Simulation summary

Compound  Symmetry  System  Functional  Remark  Result
AuBiSe  P3m1, trigonal  -  r2SCAN+rVV10  -  bismuth 6s density of states at the Fermi energy per eV per bismuth atom 0.024; bismuth 6p density of states at the Fermi energy per eV per bismuth atom 0.42; gold 5d density of states at the Fermi energy per eV per gold atom 0.081; selenium 4p density of states at the Fermi energy per eV per selenium atom 0.21
hexagonal germanium dioxide  -  (Al_Ge + H_i) complex  r2SCAN meta-GGA  -  association energy for Al_Ge (q = 0) + H_i (q = +1) → (Al_Ge-H_i) (q = +1) (positive if bound) 0.47 eV; association energy for Al_Ge (q = -1) + H_i (q = +1) → (Al_Ge-H_i) (q = 0) (positive if bound) 1.24 eV
cubic sodium bismuthide  -  -  r2SCAN+rVV10  without LO-TO splitting  highest-frequency Γ mode without LO–TO splitting 164 1/cm
Ru2ThP2  Pnma, orthorhombic  -  r2SCAN meta-GGA  -  E_f -1.1 eV/atom
6H SiC (10-10) covered by TiC (100) [Fm-3m]  -  -  r2SCAN+rVV10 with HSE06 band edges  this method failed a lab check: a barrier's change between two metals on one substrate  n-type SBH 1.06 eV; p-type SBH 1.86 eV
Be5Hf  P6/mmm, hexagonal  -  r2SCAN meta-GGA  -  calculated band gap including spin-orbit coupling 0.00 eV
AlSr2GeP(10-1) surface  P2_1/m, monoclinic  Ge termination above Sr  r2SCAN+rVV10  -  Ge surface-atom displacement along the outward normal, referenced to the slab center -0.47 angstrom
MnGa2O4 (manganese gallate)  I-4, tetragonal  -  r2SCAN+U  -  first-order pressure coefficient of the electronic gap 0.1 meV/GPa; calculated change in band gap per unit volumetric strain -0.01 eV; calculated logarithmic volume derivative of the minimum direct bandgap -0.01 eV; d(log moment)/d(log volume) 0.02; bulk modulus B 92.8 GPa
InCuPtPd  Pmmm, orthorhombic  -  r2SCAN meta-GGA  -  average volume of palladium atoms by Bader partitioning 16.4 Å³; average volume of platinum atoms by Bader partitioning 19.3 Å³; average volume of copper atoms by Bader partitioning 11.7 Å³; average volume of indium atoms by Bader partitioning 14.0 Å³
AlCdIr2  P4/mmm, tetragonal  constrained to the Ir2ZnAl lattice  HSE03  -  lowest ω_opt(Γ) (< 0 if imaginary) 128.7 1/cm
Ga2Cd2Sr  I4/mmm, tetragonal  -  r2SCAN meta-GGA  -  principal EFG component V_zz at the Ga site -0.66 ×10²¹ V/m²; quadrupole asymmetry parameter for gallium 0.00; Ga quadrupolar coupling magnitude 2.71 MHz; highest NQR transition frequency for Ga 1.36 MHz
TlY2RbSe4  P-6m2, hexagonal  under biaxial strain of +2% in the (11-20) plane, other dimensions fixed  LAK  doubtful  electron band mass 1.90 m₀